Calculated properties

[r²SCAN+rVV10] ordered Ga₀.₇₅Al₀.₂₅Sb (P4̄3m): conduction-band density-of-states effective mass = 0.35 m_e, NC (300 K) = 5.2e+18 per cm³, E_CB2 − E_CB1 = 0.00 eV, valence-band hole effective mass = 0.30 m_e, hole density-of-states effective mass = 1.0 m_e, 300 K effective density of valence-band states NV = 2.7e+19 per cm³
[r2SCAN] Ba4LaRu3O12 (C2/m): conduction-band density-of-states effective mass = 4.7 m_e, NC (300 K) = 2.6e+20 per cm³, ΔE to next CB (same spin) = 0.04 eV, valence-band hole effective mass = 13 m_e, hole density-of-states effective mass = 10 m_e, 300 K effective density of valence-band states NV = 8.1e+20 per cm³
[r²SCAN+U] K₃FeF₆ (Fm3̄m): conduction-band density-of-states effective mass = 48 m_e, NC (300 K) = 8.3e+21 per cm³, ΔE to next CB (same spin) = 0.00 eV, hole density-of-states effective mass = 39 m_e, 300 K effective density of valence-band states NV = 6e+21 per cm³, energy separation to the next valence band of the same spin = 0.00 eV
[r2SCAN] Na₅NpO₄ (C2/m): conduction-band density-of-states effective mass = 2.3 m_e, NC (300 K) = 8.7e+19 per cm³, ΔE to next CB (same spin) = 0.83 eV, valence-band hole effective mass = 13 m_e, hole density-of-states effective mass = 9.9 m_e, 300 K effective density of valence-band states NV = 7.8e+20 per cm³
[r2SCAN] Zr₂ON₂ (P1): conduction-band density-of-states effective mass = 0.67 m_e, NC (300 K) = 1.4e+19 per cm³, E_CB2 − E_CB1 = 0.66 eV, valence-band hole effective mass = 1.7 m_e, hole density-of-states effective mass = 2.5 m_e, 300 K effective density of valence-band states NV = 9.7e+19 per cm³
[r²SCAN+rVV10] Na2Tl3I3Br2 (I4/mmm): conduction-band density-of-states effective mass = 1.4 m_e, NC (300 K) = 4e+19 per cm³, E_CB2 − E_CB1 = 0.11 eV, valence-band hole effective mass = 0.58 m_e, hole density-of-states effective mass = 1.6 m_e, 300 K effective density of valence-band states NV = 5.2e+19 per cm³
[r²SCAN+rVV10] C₁₄H₁₉N₇ (P1̄): conduction-band density-of-states effective mass = 6.2 m_e, NC (300 K) = 3.9e+20 per cm³, E_CB2 − E_CB1 = 0.02 eV, valence-band hole effective mass = 12 m_e, hole density-of-states effective mass = 7.4 m_e, 300 K effective density of valence-band states NV = 5e+20 per cm³
[r²SCAN+rVV10] SrGaAlTe₄ (P4/nbm): conduction-band density-of-states effective mass = 0.26 m_e, NC (300 K) = 3.4e+18 per cm³, E_CB2 − E_CB1 = 1.80 eV, valence-band hole effective mass = 0.62 m_e, hole density-of-states effective mass = 1.9 m_e, 300 K effective density of valence-band states NV = 6.5e+19 per cm³
[r2SCAN] Tl₄PbPu₃O₁₂ (Im3̄m): conduction-band density-of-states effective mass = 11 m_e, NC (300 K) = 8.7e+20 per cm³, ΔE to next CB (same spin) = 0.00 eV, separation between Ec↑ and Ec↓ = 1.10 eV, valence-band hole effective mass = 1.6 m_e, hole density-of-states effective mass = 1.4 m_e
[r2SCAN] Na2Nb2(P2O7)3 (P63/m): conduction-band density-of-states effective mass = 2.1 m_e, NC (300 K) = 7.9e+19 per cm³, E_CB2 − E_CB1 = 0.00 eV, valence-band hole effective mass = 5.0 m_e, hole density-of-states effective mass = 5.2 m_e, 300 K effective density of valence-band states NV = 2.9e+20 per cm³
[r²SCAN+rVV10] Cs₂EuI₂Cl₂ (I4/mmm): conduction-band density-of-states effective mass = 0.90 m_e, NC (300 K) = 2.1e+19 per cm³, ΔE to next CB (same spin) = 0.20 eV, separation between Ec↑ and Ec↓ = 0.34 eV, valence-band hole effective mass = 14 m_e, hole density-of-states effective mass = 10 m_e
[r²SCAN+rVV10] CsNd₂CuSe₄ (Cmcm): conduction-band density-of-states effective mass = 0.75 m_e, NC (300 K) = 1.6e+19 per cm³, E_CB2 − E_CB1 = 0.00 eV, valence-band hole effective mass = 1.3 m_e, hole density-of-states effective mass = 1.4 m_e, 300 K effective density of valence-band states NV = 4.2e+19 per cm³
[r²SCAN+rVV10] CaSn3Te4 (Cmmm): conduction-band density-of-states effective mass = 0.27 m_e, NC (300 K) = 3.5e+18 per cm³, E_CB2 − E_CB1 = 0.00 eV, valence-band hole effective mass = 0.048 m_e, hole density-of-states effective mass = 0.048 m_e, 300 K effective density of valence-band states NV = 2.7e+17 per cm³
[r²SCAN+rVV10] Tl₂SrMgCl₆ (R3̄): conduction-band density-of-states effective mass = 1.4 m_e, NC (300 K) = 4e+19 per cm³, E_CB2 − E_CB1 = 0.19 eV, valence-band hole effective mass = 2.9 m_e, hole density-of-states effective mass = 5.9 m_e, 300 K effective density of valence-band states NV = 3.6e+20 per cm³
[r²SCAN+U] Cs3Mn4P12O36 (Cm): conduction-band density-of-states effective mass = 10 m_e, NC (300 K) = 7.9e+20 per cm³, ΔE to next CB (same spin) = 4.00 eV, separation between Ec↑ and Ec↓ = 2.46 eV, hole density-of-states effective mass = 12 m_e, 300 K effective density of valence-band states NV = 1.1e+21 per cm³
[r²SCAN+rVV10] C₇H₉N (C2/c): conduction-band density-of-states effective mass = 1.9 m_e, NC (300 K) = 6.3e+19 per cm³, E_CB2 − E_CB1 = 0.43 eV, valence-band hole effective mass = 3.2 m_e, hole density-of-states effective mass = 6.8 m_e, 300 K effective density of valence-band states NV = 4.5e+20 per cm³
[r²SCAN+rVV10] RbBaUS₄ (I4mm): conduction-band density-of-states effective mass = 9.9 m_e, NC (300 K) = 7.8e+20 per cm³, ΔE to next CB (same spin) = 0.00 eV, hole density-of-states effective mass = 26 m_e, 300 K effective density of valence-band states NV = 3.4e+21 per cm³, energy separation to the next valence band of the same spin = 0.20 eV
[r2SCAN] BaMgB₂O₅ (P2₁/c): conduction-band density-of-states effective mass = 0.54 m_e, NC (300 K) = 9.8e+18 per cm³, E_CB2 − E_CB1 = 0.89 eV, valence-band hole effective mass = 10 m_e, hole density-of-states effective mass = 11 m_e, 300 K effective density of valence-band states NV = 8.9e+20 per cm³
[r2SCAN] Ba2ZnSbO6 (R-3m): conduction-band density-of-states effective mass = 8.7 m_e, NC (300 K) = 6.5e+20 per cm³, ΔE to next CB (same spin) = 0.01 eV, valence-band hole effective mass = 3.5 m_e, hole density-of-states effective mass = 6.3 m_e, 300 K effective density of valence-band states NV = 4e+20 per cm³
[r²SCAN+rVV10] K₂SrThS₄ (P2/m): conduction-band density-of-states effective mass = 0.98 m_e, NC (300 K) = 2.4e+19 per cm³, E_CB2 − E_CB1 = 0.91 eV, valence-band hole effective mass = 1.5 m_e, hole density-of-states effective mass = 2.2 m_e, 300 K effective density of valence-band states NV = 8.1e+19 per cm³
[r²SCAN+rVV10] Gd₄ReBr₄ (P4/ncc): conduction-band density-of-states effective mass = 5.1 m_e, NC (300 K) = 2.9e+20 per cm³, ΔE to next CB (same spin) = 0.00 eV, separation between Ec↑ and Ec↓ = 0.45 eV, valence-band hole effective mass = 1.6 m_e, hole density-of-states effective mass = 3.8 m_e
[r²SCAN+rVV10] RbPbTaS4 (P21/m): conduction-band density-of-states effective mass = 3.8 m_e, NC (300 K) = 1.8e+20 per cm³, E_CB2 − E_CB1 = 0.00 eV, valence-band hole effective mass = 1.3 m_e, hole density-of-states effective mass = 2.1 m_e, 300 K effective density of valence-band states NV = 7.5e+19 per cm³
[r2SCAN] TlCoVS₃ (P2₁/m): conduction-band density-of-states effective mass = 3.7 m_e, NC (300 K) = 1.8e+20 per cm³, ΔE to next CB (same spin) = 0.00 eV, valence-band hole effective mass = 2.9 m_e, hole density-of-states effective mass = 4.7 m_e, 300 K effective density of valence-band states NV = 2.6e+20 per cm³
[r²SCAN+U] K₂CuCoCl₆ (P1̄): conduction-band density-of-states effective mass = 5.0 m_e, NC (300 K) = 2.8e+20 per cm³, ΔE to next CB (same spin) = 1.76 eV, valence-band hole effective mass = 2.8 m_e, hole density-of-states effective mass = 5.4 m_e, 300 K effective density of valence-band states NV = 3.1e+20 per cm³
[r2SCAN] ordered Hf₀.₈₇₅Zr₀.₁₂₅O₂ (I4̄m2): conduction-band density-of-states effective mass = 1.8 m_e, NC (300 K) = 6.1e+19 per cm³, E_CB2 − E_CB1 = 0.00 eV, valence-band hole effective mass = 2.0 m_e, hole density-of-states effective mass = 7.4 m_e, 300 K effective density of valence-band states NV = 5.1e+20 per cm³
[r2SCAN] Na2PH (Cmcm): conduction-band density-of-states effective mass = 0.38 m_e, NC (300 K) = 5.9e+18 per cm³, E_CB2 − E_CB1 = 0.25 eV, valence-band hole effective mass = 1.6 m_e, hole density-of-states effective mass = 2.6 m_e, 300 K effective density of valence-band states NV = 1.1e+20 per cm³
[r2SCAN] La₂MoTe₃O₁₂ (Pnma): conduction-band density-of-states effective mass = 6.1 m_e, NC (300 K) = 3.8e+20 per cm³, E_CB2 − E_CB1 = 0.00 eV, valence-band hole effective mass = 9.3 m_e, hole density-of-states effective mass = 11 m_e, 300 K effective density of valence-band states NV = 8.8e+20 per cm³
[r²SCAN+rVV10] BaAgScTe₃ (Cmcm): conduction-band density-of-states effective mass = 0.86 m_e, NC (300 K) = 2e+19 per cm³, E_CB2 − E_CB1 = 0.08 eV, valence-band hole effective mass = 0.39 m_e, hole density-of-states effective mass = 0.44 m_e, 300 K effective density of valence-band states NV = 7.3e+18 per cm³
[r2SCAN] Rb4YAc3O8 (R-3m): conduction-band density-of-states effective mass = 0.43 m_e, NC (300 K) = 7e+18 per cm³, E_CB2 − E_CB1 = 0.09 eV, valence-band hole effective mass = 1.5 m_e, hole density-of-states effective mass = 2.5 m_e, 300 K effective density of valence-band states NV = 9.7e+19 per cm³
[r²SCAN+rVV10] C10H18AgN3O6 (P-1): conduction-band density-of-states effective mass = 12 m_e, NC (300 K) = 1.1e+21 per cm³, E_CB2 − E_CB1 = 0.04 eV, valence-band hole effective mass = 5.5 m_e, hole density-of-states effective mass = 6.6 m_e, 300 K effective density of valence-band states NV = 4.3e+20 per cm³
[r²SCAN+rVV10] C₈H₁₂ClN₃O₃S (P2₁): conduction-band density-of-states effective mass = 8.1 m_e, NC (300 K) = 5.7e+20 per cm³, E_CB2 − E_CB1 = 0.00 eV, valence-band hole effective mass = 10 m_e, hole density-of-states effective mass = 9.4 m_e, 300 K effective density of valence-band states NV = 7.2e+20 per cm³
[r²SCAN+rVV10] Tl₂PaI₄Br₂ (C2/m): conduction-band density-of-states effective mass = 3.9 m_e, NC (300 K) = 2e+20 per cm³, ΔE to next CB (same spin) = 0.00 eV, separation between Ec↑ and Ec↓ = 0.42 eV, hole density-of-states effective mass = 14 m_e, 300 K effective density of valence-band states NV = 1.3e+21 per cm³